Within PBEsol, FePtNi6 [#123] is found to have a total magnetic moment of 6.72 μB per formula unit.

HfNb3Fe4Al16 [#123] was studied in r²SCAN (remark: the magnetic order is undecided), where its total spin moment per formula unit equals 8.46 μB.

Ti2Cr3Si [#194] was studied in PBE, where its net magnetic moment equals 0.00 μB per formula unit.

Within PBEsol, FePdCu2 [#119] (remark: another spin order may be lower) is found to have a total magnetic moment of 3.30 μB per formula unit.

Ni5B2 [#15] was studied in r²SCAN, where its magnetic moment equals 0.00 μB per formula unit.

BeInAl2AsTeSe3 [#1] was studied in r²SCAN, where its magnetic moment equals 0.00 μB per formula unit.

Cu2MoBr6 [R-3] was studied in r²SCAN+D3(BJ), where its net magnetic moment per formula unit equals 2.00 μB.

Within r²SCAN+U+rVV10, Cs2CdVBr6 [#225] is found to have a magnetic moment of 0.00 μB/formula unit.

Within vdW-DF2, SrCuCl4 [I4/mcm] (remark: another spin order may be lower) is found to have a magnetic moment of 0.99 μB/formula unit.

Ni2V2O7 [C2/c] was studied in r²SCAN+rVV10 (remark: not the ground state), where its total magnetic moment equals 4.00 μB/formula unit.

Ca4Co13B4 [#65] was studied in PBE (remark: another spin order may be lower), where its magnetic moment equals 14.32 μB/formula unit.

BiSnO2Cl [Cmcm] was studied in r²SCAN+rVV10, where its total magnetic moment per formula unit equals 0.00 μB.

Within r²SCAN+rVV10, CuInCrTe3 [#11] is found to have a net moment of 0.00 μB/formula unit.

Within r²SCAN+D4, Bi2Ge3Se6 [#8] is found to have a magnetic moment of 0.00 μB per formula unit.

Ni4Pt4Cu [#139] was studied in SOGGA, where its total magnetic moment equals 3.91 μB per formula unit.

Within r²SCAN, Pd6Au3Pb [P21/m] is found to have a total magnetic moment of 0.00 μB/formula unit.